formula & symmetry & method & result \\
\hline
Bi2(SO4)3 & #15 & DFT (r2SCAN) & S–O nearest-neighbor distance 1.47 Å; Bi–O nearest-neighbor distance 2.26 Å \\
Ca2CdP2 & #36 & DFT (r2SCAN) & Cd–P nearest-neighbor distance 2.57 Å; Ca–P nearest-neighbor distance 2.86 Å \\
TlCu3Te3 & #148 & r2SCAN+rVV10 & Cu–Te nearest-neighbor distance 2.57 Å; Tl–Te nearest-neighbor distance 3.30 Å \\
Mg2Zn3Ge & R-3m & DFT (r2SCAN) & nearest-neighbour Zn–Zn distance 2.52 Å; Zn–Ge nearest-neighbor distance 2.76 Å; Mg–Zn nearest-neighbor distance 2.98 Å \\
Ba2Ag4Ga3Al & #115 & DFT (r2SCAN) & Ag–Ga nearest-neighbor distance 2.66 Å; Ag–Al nearest-neighbor distance 2.70 Å; Ba–Ag nearest-neighbor distance 3.54 Å \\
Ti2GaC MAX phase & - & DFT (r2SCAN) & Ti–C nearest-neighbor distance 2.11 Å; Ti–Ga nearest-neighbor distance 2.82 Å \\
Na3PdCr2S6 & #12 & DFT (r2SCAN) & Pd–S nearest-neighbor distance 2.39 Å; Cr–S nearest-neighbor distance 2.41 Å; Na–S nearest-neighbor distance 2.81 Å \\
C5H6O4S3 & #15 & r2SCAN+rVV10 & H–O nearest-neighbor distance 1.01 Å; C–H nearest-neighbor distance 1.09 Å; C–O nearest-neighbor distance 1.22 Å; C–S nearest-neighbor distance 1.64 Å \\
TiV2Mo6 & C2/m & DFT (r2SCAN) & V–Mo nearest-neighbor distance 2.63 Å; nearest-neighbour Mo–Mo distance 2.67 Å; Ti–Mo nearest-neighbor distance 2.70 Å \\
RbKHgCl4 & P21/m & r2SCAN+rVV10 & Hg–Cl nearest-neighbor distance 2.47 Å; K–Cl nearest-neighbor distance 3.14 Å; Rb–Cl nearest-neighbor distance 3.20 Å \\
Ba4SrAg & P21/m & DFT (r2SCAN) & Ba–Ag nearest-neighbor distance 3.41 Å; Ba–Sr nearest-neighbor distance 4.10 Å \\
SrAcZn2 & #225 & DFT (r2SCAN) & Ac–Zn nearest-neighbor distance 3.37 Å; Sr–Zn nearest-neighbor distance 3.37 Å \\
BaYAuSi3 & #69 & DFT (r2SCAN) & nearest-neighbour Si–Si distance 2.30 Å; Au–Si nearest-neighbor distance 2.43 Å; Y–Si nearest-neighbor distance 3.14 Å; Ba–Au nearest-neighbor distance 3.35 Å \\
Cs2Sn2Se2S & C2/m & r2SCAN+rVV10 & Sn–S nearest-neighbor distance 2.55 Å; Sn–Se nearest-neighbor distance 2.73 Å; Cs–S nearest-neighbor distance 3.55 Å \\
FeNiPd6 & #123 & DFT (r2SCAN) & Fe–Pd nearest-neighbor distance 2.71 Å; Ni–Pd nearest-neighbor distance 2.72 Å; nearest-neighbour Pd–Pd distance 2.72 Å \\
AgCuFeF6 & #15 & r2SCAN+U & Cu–F nearest-neighbor distance 1.90 Å; Fe–F nearest-neighbor distance 1.92 Å; Ag–F nearest-neighbor distance 2.42 Å \\
C16H14O2 & #18 & r2SCAN+rVV10 & C–H nearest-neighbor distance 1.08 Å; C–O nearest-neighbor distance 1.22 Å; nearest-neighbour C–C distance 1.38 Å \\
AgOsCl2F6 & #65 & r2SCAN+rVV10 & Os–F nearest-neighbor distance 1.88 Å; nearest-neighbour Cl–Cl distance 2.00 Å; Ag–F nearest-neighbor distance 2.30 Å \\
Eu2O2Cl & #164 & DFT (r2SCAN) & Eu–O nearest-neighbor distance 2.33 Å; Eu–Cl nearest-neighbor distance 3.12 Å \\
Cs2PbNb6Br18 & #148 & r2SCAN+rVV10 & Nb–Br nearest-neighbor distance 2.60 Å; Pb–Br nearest-neighbor distance 3.01 Å; Cs–Br nearest-neighbor distance 3.60 Å \\
MoFeIr2 & #139 & DFT (r2SCAN) & Fe–Ir nearest-neighbor distance 2.69 Å; Mo–Ir nearest-neighbor distance 2.69 Å \\
YSc2ZnC & #123 & DFT (r2SCAN) & Sc–C nearest-neighbor distance 2.25 Å; Y–C nearest-neighbor distance 2.45 Å; Y–Zn nearest-neighbor distance 3.18 Å \\
CaCu4Au & F-43m & DFT (r2SCAN) & nearest-neighbour Cu–Cu distance 2.49 Å; Cu–Au nearest-neighbor distance 2.93 Å; Ca–Cu nearest-neighbor distance 2.94 Å \\
Ba3In2PuO9 & P-3m1 & r2SCAN+U & Pu–O nearest-neighbor distance 2.06 Å; In–O nearest-neighbor distance 2.10 Å; Ba–O nearest-neighbor distance 2.85 Å \\